Computed values

When Y6Ir5Au in Cmmm is calculated with DFT-r2SCAN, the ω_p is 4.64 eV, the square root of the mean-square Fermi velocity is 6.17 ×10⁵ m/s, the ρ·λ is 15.9 ×10⁻¹⁶ Ω m², the minimum plasma energy ħω_p is 4.55 eV, the maximum Drude plasma frequency is 4.73 eV and the ρ_0λ along the best axis is 15.5 ×10⁻¹⁶ Ω m². When XeF₃ in P2₁/c is calculated with r2SCAN+rVV10, the E_coh (SOC) is 1.42 eV per atom. When a Ba₂CaC₆O₆N₆(011̄5) slab in R3̄ is calculated with DFT-r2SCAN, the specific surface energy is 0.43 J m-2. When NiIr₃Si₂ in P2₁/m is calculated with DFT-r2SCAN, the D_calc is 14.92 g cm⁻³, the energy relative to competing phases is 59 meV atom⁻¹, the cohesive energy E_c is 6.41 eV per atom and the N(E_F) is 0.53 per eV per atom. We ran DFT-r2SCAN on Cr4Al13Ge4 in F-43m and found that its n(Ge 4p) per atom summed over filled states is 2.9 and its occupied Ge 4p band centre relative to E_F is -4.28 eV. We ran r2SCAN+U on Cu₃Mn(SeO₃)₄ in P1̄ and found that its computed band gap is 0.52 eV. When InGaUBr₆ in P3̄1c is calculated with r2SCAN+U shifted to the HSE06 gap, the index of refraction at 589 nm for light polarized perpendicular to the c-axis is 2.12 and the n_c(589 nm) is 2.04. When a pair made of Zr-site Hf and Zr-site Ga (HfZr–GaZr) in monoclinic zirconia in P2₁/c is calculated with PBE0, the transition level ε(0/-) measured from the VBM is 1.16 eV. We ran DFT-PBEsol on BaCaIrAgN in Imma (+1% biaxial strain in the (001) plane) (remark: without LO-TO splitting) and found that its highest phonon wavenumber at q = 0 (without LO–TO splitting) is 830 1/cm. When Ce3AlC in Pm-3m is calculated with DFT-r2SCAN, the unscreened Drude plasma energy is 2.20 eV, the position of the lowest plasmon resonance is 8.25 eV, the plasmonic quality factor −ε_1/ε_2 at 633 nm is 0.07, the α_s (opaque sample) is 46 %, the visible light transmittance of a 10 nm film is 30 % and the interband ε_2 averaged over 800–2500 nm is 36. We ran DFT-r2SCAN on CaPdIn₆ in P4/mmm and found that its Ca-3d N(E_F) per eV per Ca atom is 0.25, its Pd-4d N(E_F) per eV per Pd atom is 0.13, its In-5s N(E_F) per eV per In atom is 0.064 and its In-5p N(E_F) per eV per In atom is 0.29. We ran r2SCAN+rVV10 on AgHgAlTe₃ in Cm (remark: doubtful) and found that its hole effective mass m_h* harmonically averaged over directions is 0.179 m₀. When MgV₂Pd₉ in P4/mmm is calculated with DFT-r2SCAN, the C11 is 217 GPa, the C12 is 149 GPa, the C13 is 140 GPa, the C33 is 214 GPa, the C44 is 95.4 GPa and the C66 is 106 GPa. When Mg₃In₂GaAs₃Se₃ in Pmn2₁ is calculated with DFT-HSE06, the computed band gap is 1.05 eV. When copper ultraphosphate in P1̄ is calculated with r2SCAN shifted to the HSE06 gap, the principal refractive index at 589 nm (29° from b) is 1.56, the principal refractive index at 589 nm (26° from a) is 1.57 and the refractive index at 589 nm at 47° to the c axis is 1.59. We ran DFT-r2SCAN on a NaAcPo₂(112̄0) slab in R3̄m (9.6 Å film) and found that its specific surface energy is 0.52 J m-2. We ran DFT-r2SCAN on zirconium disilicide in Cmcm (+1.5% uniaxial strain along [100]) and found that its near-Fermi-level density of states (DOS, window half-width ≈ 0.2 eV) is 0.245 states/eV per atom, its E_strain is 2.423 meV atom⁻¹ and its uniaxial stress σ (positive in tension) is 3.064 GPa. When Al3GaN4 in Cm is calculated with DFT-PBEsol, the shear modulus (VRH average) is 116.0 GPa, the modulus of elasticity (Hill average) is 291.5 GPa, the highest Gamma-point phonon wavenumber of the calculated cell is 711.0 1/cm, the alloy formation enthalpy from the P63mc parent compounds AlN and GaN is 4.904 meV atom⁻¹, the Voigt-Reuss-Hill Poisson ratio ν_VRH is 0.256 and the empirically predicted hardness H_V is 17.52 GPa. We ran HISS on IrAg₇ in Fm3̄m (remark: without LO-TO splitting) and found that its highest phonon wavenumber at q = 0 (without LO–TO splitting) is 182 1/cm. We ran DFT-r2SCAN on Tl₃Np₂TiS₆ in C2/m and found that its E_form is -1.39 eV per atom. We ran PBEsol+U on BaAu₂O₂ in I4₁/amd and found that its average volume per atom is 18.5 Å^3/atom. When a neutral Cd self-interstitial (Cdᵢ) in CdMg₄ZnO₆ in Cm (36-atom cell, from the pure elements) is calculated with DFT-PBEsol, the formation energy E_f is 3.96 eV. We ran r2SCAN+rVV10 on ScSe₂ in P1̄ and found that its n(Sc 3d) per atom summed over filled states is 1.6, its n(Se 4p) per atom summed over filled states is 4.5 and its occupied Se 4p band center relative to the valence band maximum is -2.22 eV. We ran DFT-r2SCAN on Ru₄RhAl₅ in P4/mmm and found that its SC transition temperature (mu star = 0.10) is 0.40 K and its SC transition temperature (mu star = 0.16) is 0.00 K. We ran DFT-r2SCAN on barium digermanide in P3̄m1 and found that its lightness (L*) is 73, its colour parameter a* is 2, its CIE b* is -3 and its chroma (C*_ab) is 4. When S substituting for O (2-fold site) in MgVO3 in Cmcm (1 in 24) is calculated with PBEsol+U, the total spin magnetic moment of the cell is 8.001 Bohr magnetons and the maximum atom-resolved spin moment is 1.100 Bohr magnetons. When Co(0001)/BN(0001) (layered boron nitride type) is calculated with r2SCAN+rVV10, the equilibrium interface separation d_eq is 3.20 Å. We ran DFT-HSE06 on Be₂B₂O₅ in C2 and found that its computed E_g^dir is 8.17 eV. We ran r2SCAN+rVV10 on PbBi2Te4 on Bi2Te3 and found that its interlayer binding energy is 13.97 meV Å⁻² and its interface spacing is 3.584 Å. When Cs2SiO2(OH)2 in P-1 is calculated with DFT-HSE06, the computed band gap is 5.58 eV. We ran DFT-HSE06 on (HCl)2(SeCl4) in C2/c and found that its computed band gap is 3.79 eV. When Ca₃Pt₂Zn₂P₄ in P3̄m1 is calculated with DFT-r2SCAN, the mean net atomic charge of Ca from Bader analysis is 1.46 e, the mean net atomic charge of Pt from Bader analysis is -0.93 e, the mean net atomic charge of Zn from Bader analysis is 0.63 e and the mean net atomic charge of P from Bader analysis is -0.95 e.